Computed values

TiNbAl6 (space group P4/mmm) | r²SCAN | unit cell volume (Z = 1) 125.7 Å³ | volume per atom 15.71 Å³
Y2Sn3Te6 (space group C2/m) | r2SCAN+rVV10 | unit cell volume 737.9 Å³ | number of formula units Z 2 | volume per atom 33.54 Å³
FeNi3Pt4 (space group I4/mmm) | EAM (force field) | volume of the unit cell (16 atoms) 202.5 Å³
TbPt2Si2 (space group I4/mmm) | MACE-MPA-0 (machine-learned potential) | unit cell volume (Z = 2) 172.4 Å³ | volume per atom 17.24 Å³